Simulation summary

[r2SCAN+rVV10] ZrSnTe3 in Pnma: EFG tensor eigenvalue V_zz for Zr = -3.37 ×10²¹ V/m², electric field gradient asymmetry η at the zirconium nucleus = 0.30, abs(C_Q) for Zr = 14.3 MHz, highest nuclear quadrupole resonance frequency of zirconium = 4.23 MHz, EFG tensor eigenvalue V_zz for Sn = -7.18 ×10²¹ V/m², electric field gradient asymmetry η at the tin nucleus = 0.67
[DD-RSH-CAM with spin-orbit coupling] GeO2 in #12: calculated difference between the lowest direct and fundamental band gaps (E_dir − E_g) in DD-RSH-CAM = 0.15 eV